Simulation summary

Calculations on intermetallic TaW (Cmmm) with PBE yield a volume of the unit cell of 68.09 Å³ and a number of formula units Z of 2.

Calculations on InP (R-3m) with PET-OMat-S (machine-learned potential) yield a cell volume V (hexagonal axes, 12 atoms) of 319.8 Å³.

Calculations on ordered In₀.₆Ga₀.₄Sb (I4̄m2) with r²SCAN yield a conventional cell volume of 652.3 Å³, a number of atoms in the cell of 20 and a volume per atom of 32.62 Å³.

Calculations on collapsed tetragonal CaFe2As2 (I4/mmm) with SevenNet-0 (machine-learned potential) yield a conventional cell volume of 167.4 Å³, a number of atoms in the cell of 10 and a volume per atom of 16.74 Å³.

Calculations on the cesium yttrium scandium selenide Cs₂YScSe₄ (P3̄m1) with r²SCAN yield a conventional cell volume of 247.8 Å³ and a number of atoms in the cell of 8.

Calculations on intermetallic RhSn (Pm3̄m) with BEEF-vdW yield a unit-cell volume of 35.48 Å³ and a number of atoms in the cell of 2.

With HSE06, we obtain for intermetallic AgInSn₂ (Pmm2) (remark: doubtful: it relaxed to a cell whose proportions differ from the given one's by over 8%) a conventional cell volume of 97.93 Å³ and a number of formula units Z of 1.

Calculations on Co2Zn2AlSn (Amm2) with PBEsol yield a unit cell volume of 185.2 Å³ and a number of formula units Z of 2.

Calculations on CdTi(BO₃)₂ (R3̄) with r²SCAN yield a volume of the conventional unit cell (hexagonal axes) of 303.0 Å³ and a number of atoms in the cell of 30.

With Tersoff (force field), we obtain for wurtzite GaAs (P6₃mc) a cell volume V (4 atoms) of 90.31 Å³.

Calculations on AuCu (I41/amd) with EAM (force field) yield a unit cell volume (Z = 4) of 113.0 Å³ and a volume per atom of 14.13 Å³.

Calculations on Sc3SiC (Pm-3m) with r²SCAN yield a conventional cell volume of 86.30 Å³ and a number of formula units Z of 1.

With r²SCAN, we obtain for the copper beryllium aluminum telluride CuBeAlTe₃ (I4̄2d) a unit cell volume (48 atoms) of 1238 Å³.

Calculations on the lithium magnesium aluminum hydride LiMgAlH₆ (P321) with r²SCAN yield a unit cell volume (27 atoms) of 237.9 Å³.

With WC, we obtain for Na2LiTeF (P4/mmm) a unit cell volume (5 atoms) of 93.81 Å³.

Calculations on Nb2Mo3N5 (P-6m2) with vdW-DF3-opt1 yield a cell volume of 103.1 Å³ and a number of atoms in the cell of 10.

With r2SCAN+rVV10, we obtain for the zinc aluminum antimonide ZnAl₃Sb₄ (P4̄3m) a volume of the conventional unit cell of 230.1 Å³, a number of atoms in the cell of 8 and a volume per atom of 28.76 Å³.

Calculations on Cu₂PBr (P6̄m2) with rev-vdW-DF2 yield a cell volume V of 248.8 Å³ and a number of atoms in the cell of 12.

With CHGNet 0.3.0 (machine-learned potential), we obtain for Pd (Fm3̄m) a volume of the unit cell (4 atoms) of 61.77 Å³ and a volume per atom of 15.44 Å³.

With r2SCAN+rVV10, we obtain for Y3HgTe2 (Immm) a cell volume (Z = 2) of 343.8 Å³.

With PET-OMAD-S (machine-learned potential), we obtain for ZnAl2 (P-3m1) a conventional cell volume of 46.72 Å³, a number of formula units Z of 1 and a volume per atom of 15.57 Å³.

Calculations on GaAlSb2 (Cm) with r²SCAN yield a unit cell volume (24 atoms) of 701.5 Å³.

With PET-OMAD-S (machine-learned potential), we obtain for the niobium arsenide NbAs (P6̄m2) a volume of the unit cell (Z = 1) of 34.23 Å³.

With PBE+U, we obtain for the sodium nickel titanium fluoride NaNiTiF₆ (P321) a unit-cell volume (Z = 3) of 331.6 Å³ and a volume per atom of 12.28 Å³.